{"compound": "triclinic AgZn3GaS5", "space_group": "P1", "system": "V_Ga, site at 0.01 0.19 0.6, multiplicity 1, Wyckoff letter a", "method": "HSE06 hybrid DFT", "remark": "further charges may be stable", "transition level above valence band (+1/-1) [eV]": 1.00, "transition level below conduction band (+1/-1) [eV]": 1.86, "transition level above valence band (-1/-3) [eV]": 1.85, "transition level below conduction band (-1/-3) [eV]": 1.00}
{"compound": "monoclinic Sc3Ag2Zn4", "space_group": "C2/m", "method": "r2SCAN meta-GGA", "permittivity at 633 nm (ε1)": -6.8, "permittivity at 633 nm (ε2)": 12}